Simulation summary

## OS3Zn4 in P-43m
DFT (r2SCAN) results
G: 36.6 GPa
elastic modulus: 96.8 GPa
Poisson's coefficient ν: 0.32
mass density: 4.47 g cm⁻³
hydrostatic bulk modulus: 91.1 GPa
Ranganathan–Ostoja-Starzewski anisotropy index: 0.84

## GeRu2Ti in Fm-3m
DFT (r2SCAN) results
G: 133 GPa
elastic modulus: 339 GPa
Poisson's coefficient ν: 0.27
mass density: 9.73 g cm⁻³
hydrostatic bulk modulus: 250 GPa
Ranganathan–Ostoja-Starzewski anisotropy index: 0.03

## B2BrCo4La3Si2 in P4/mmm
DFT (r2SCAN) results
G: 22 GPa
elastic modulus: 61 GPa

## HfMo2Nb6 in C2/m
DFT (r2SCAN) results
G: 38 GPa
elastic modulus: 107 GPa